DFT results

Formula  Symmetry  Method  Remark  Result
rhombohedral PtCaGe₂  R-3m  DFT-r2SCAN  -  mass density 7.814 g/cm³; average nearest-neighbor distance ⟨dNN⟩ 2.674 angstrom; cell parameter a 4.180 angstrom; c-axis lattice parameter 16.03 angstrom; average Ca-site bond length (6 nearest neighbors) 3.027 angstrom
rhombohedral AlScB₃  R-3m  DFT-r2SCAN  -  mass density 3.39 g/cm³; energy relative to competing phases 70 meV atom⁻¹; crystal binding energy relative to isolated atoms 5.79 eV atom⁻¹; density of states at the Fermi energy 0.21 per eV per atom
a-In₂O₃-SiO₂-ZnO (42.9 mol% SiO₂ and 14.3 mol% ZnO, balance In₂O₃)  -  r2SCAN+rVV10  a learned potential made the glass  ρ 5.514 g/cm³; Young's modulus 90.8 GPa; mean cation coordination number 5.07; mean bond length 2.024 angstrom; E_form -2.18 eV atom⁻¹
tetragonal Zn₂OTe  I-42d  r2SCAN+rVV10  -  mass density 6.24 g/cm³; energy relative to competing phases 177 meV atom⁻¹; crystal binding energy relative to isolated atoms 3.10 eV atom⁻¹